When Hg2In5K8Te16V (Cmm2, orthorhombic) is calculated with r2SCAN+rVV10 (remark: the magnetic order is undecided), the magnetic moment is 0.65 μB/formula unit.
We ran PBE on Pu3Ru2Pb (P4/mmm) and found that its magnetic moment is 8.68 μB/formula unit.
When V2NiPd (P4/mmm) is calculated with r2SCAN, the magnetic moment is 0.00 μB/formula unit.
We ran r2SCAN on BaNd2MnS5 (I4/mcm) (remark: 4f moments left out) and found that its magnetic moment is 0.00 μB/formula unit.
When FePtRe (P3m1, trigonal) is calculated with HSE06 (remark: not the ground state), the magnetic moment is 3.24 μB/formula unit.
When BiHgLi (F-43m, cubic) is calculated with r2SCAN+rVV10, the magnetic moment is 0.00 μB/formula unit.
We ran r2SCAN+U on Ca3Fe2Mn6O24Sr5 (Pm, monoclinic) and found that its magnetic moment is 14.0 μB/formula unit.
When AuMn (R-3m, rhombohedral) is calculated with PBE (remark: not the ground state), the magnetic moment is 4.00 μB/formula unit.
We ran PBE on BaCrSe2 (P4/nmm) and found that its magnetic moment is 0.00 μB/formula unit.
We ran r2SCAN on K2NaOF (P4/nmm) and found that its magnetic moment is 0.00 μB/formula unit.
We ran r2SCAN+rVV10 on O5SnTi2 (Pnma, orthorhombic) and found that its magnetic moment is 0.00 μB/formula unit.
When Ba2Mg3O5 (Cmc21, orthorhombic) is calculated with r2SCAN+rVV10, the magnetic moment is 0.00 μB/formula unit.